Calculated properties

With DFT-r2SCAN, we obtain for Ag3Sc3HfS8 in C2/m an electron m* (∥ b) of 0.61 m_0, an effective mass of electrons at an angle of 8° to the crystallographic a axis of 1.1 m_0 and an electron effective mass in a direction tilted 8 degrees from the perpendicular to the ab plane of 1.8 m_0.
Calculations on Rb2Mg(H2P2O7)2·2H2O in P-1 with DFT-r2SCAN yield an effective mass of electrons at an angle of 20° to the crystallographic a axis of 0.50 m_0, an electron effective mass in a direction tilted 17 degrees from the perpendicular to the ab plane of 0.52 m_0 and an effective electron mass along a direction 24° from [010] of 0.54 m_0.
Calculations on orthorhombic LiBaSbS3 in Pbam, orthorhombic with r2SCAN+rVV10 yield an electron m* (∥ b) of 0.36 m_0, an electron effective mass along the c axis of 0.51 m_0 and a conduction-band effective mass along a of 0.79 m_0.
With r2SCAN+U+rVV10, we obtain for monoclinic Mn2RhI6 in C2/m, monoclinic an electron m* (∥ b) of 3.6 m_0, an electron effective mass in a direction tilted 16 degrees from the perpendicular to the ab plane of 4.4 m_0 and an effective mass of electrons at an angle of 16° to the crystallographic a axis of 17 m_0.
With r2SCAN+rVV10, we obtain for triclinic C12H16N2O4 in P-1, triclinic an effective mass of electrons at an angle of 2° to the crystallographic a axis of 10 m_0 and an electron mass 12° off the c-axis of 18 m_0.
Calculations on rhombohedral KGdPo2 in R-3m, rhombohedral with r2SCAN+rVV10 yield an effective mass of electrons in the (001) plane of 0.68 m_0 and an electron effective mass along the c axis of 1.3 m_0.
Calculations on Rb2MnO3 in Cmcm with r2SCAN+U yield an electron effective mass along the c axis of 1.5 m_0, a conduction-band effective mass along a of 13 m_0 and an electron m* (∥ b) of 34 m_0.
Calculations on orthorhombic RbTlF4 in Pbcm, orthorhombic with DFT-r2SCAN yield an electron effective mass along the c axis of 0.70 m_0, an electron m* (∥ b) of 0.72 m_0 and a conduction-band effective mass along a of 0.87 m_0.